{"formula": "MoN3Na3", "sg": "Cc", "xc": "r²SCAN", "static relative permittivity": 10.5}
{"formula": "1T-germanium diiodide", "xc": "r²SCAN+rVV10", "calculated smallest direct bandgap minus fundamental bandgap of an isolated layer [eV]": 0.35, "single-layer E_vac − E_VBM (E_vac − EF for a metal) [eV]": 6.02, "vacuum-level shift from one side of a freestanding layer to the other [eV]": 0.00, "calculated band gap increase from bulk to freestanding monolayer [eV]": 0.23, "net magnetic moment per unit area of a freestanding monolayer [μB per nm²]": 0}